## platinum triiodide (PtI3) (space group C2/c, No. 15), Se at the I position (Se_I), Wyck. 8f, x/a = 0.14, y/b = 0.1, z/c = 0.12
hybrid DFT (HSE06) results
transition level above valence band (0/-1): 0.70 eV
transition level below conduction band (0/-1): 0.31 eV

## I6 Mg1 Rb1 V1 (space group C2, No. 5)
r2SCAN+U+rVV10 results
electrons per atom (filled shells, Rb 4p): 6.0
band centre from the valence band top (filled shells, Rb 4p): -10.09 eV
electrons per atom (filled shells, V 3d): 3.5
band centre from the valence band top (filled shells, V 3d): -1.59 eV
electrons per atom (filled shells, I 5p): 5.5
band centre from the valence band top (filled shells, I 5p): -1.52 eV

## RbAlF4 (space group P4/mmm)
DFT (r2SCAN) results
electron Frohlich coupling: 4.88
electron polaron binding: 215 meV
electron polaron mass: 1.9 m_e
mean longitudinal polar phonon: 41 meV

## NaO8 (space group F222)
hybrid DFT (HSE06) results
remark: doubtful: it relaxed to a cell whose proportions differ from the given one's by over 8%
formation energy: 0.13 eV per atom

## Ga1 Pt3 Ti1 (space group C2/c, No. 15)
DFT (r2SCAN) results
colour CIELAB (L*): 79
colour CIELAB (a*): 1
colour CIELAB (b*): 1
colour CIELAB (C*): 2

## dimagnesium nickel tetrahydride (Mg2NiH4) (space group C2/c, No. 15)
DFT (r2SCAN) results
strongest infrared line: 1721 cm-1
strongest infrared line's intensity: 901 km/mol
total infrared intensity: 4446 km/mol
highest polar longitudinal frequency: 1813 cm-1

## HfTi2Te6 (space group P-31m), sheet, 1 layer
r2SCAN+D3(BJ) results
cleavage energy: 0.40 J/m²

## Ag5 Ca1 In2 (space group Immm, No. 71)
DFT (r2SCAN) results
colour CIELAB (L*): 90
colour CIELAB (a*): -1
colour CIELAB (b*): 12
colour CIELAB (C*): 12